DFT results

crystal & space group & theory & ΔE$_{f}$ [eV atom⁻¹] \\
\hline
WPt$_{3}$Zn$_{2}$ & P4/mmm, no. 123 & rev-vdW-DF2 & -0.45 \\